First-principles data

compound; symmetry; case; theory; cell volume per atom [Å³ per atom]
BaMg2SeS2; Immm, no. 71; uniaxially strained by +3% along [001]; DFT (LDA); 23
rhodium tin sulfide RhSn4S8; R-3m, no. 166; -; DFT-r2SCAN; 22
Zr10ON10; R3m, no. 160; -; DFT-PBEsol; 12
IrAlSi; Pnma; -; DFT-r2SCAN; 16